[G0W0 from r2SCAN] FeBiSr2O6 in #14, start: r²SCAN: band gap by G0W0 from r2SCAN = 1.28 eV, least direct gap within one spin by G0W0 from r2SCAN = 1.29 eV, splitting of the conduction edge between the spins by G0W0 from r2SCAN = 0.00 eV, splitting of the valence edge between the spins by G0W0 from r2SCAN = 0.00 eV